| Compound | Space group | Case | Functional | Remark | Result |
|---|---|---|---|---|---|
| rhombohedral AlSiS | R-3m | free carriers (electrons) | r²SCAN + spin-orbit coupling | The undoped crystal's own electrons and holes change the coefficient by 10 μV/K or more up to 10¹⁸ per cm³ at 900 K, and the second set's often at heavier doping and lower temperature too. Those values hang on the gap, and on giving electrons and holes the same relaxation time. r2SCAN usually makes a gap too narrow. HSE06 gives these bands a gap of 1.47 eV | highest power factor over relaxation time (300 K) 13 ×10¹⁰ W/(m K² s); highest power factor over relaxation time (600 K) 32 ×10¹⁰ W/(m K² s); highest power factor over relaxation time (900 K) 55 ×10¹⁰ W/(m K² s) |
| Zr2ZnIn3 | Cmmm | (131) surface | RPBE | - | adsorption energy of N by RPBE -1.40 eV |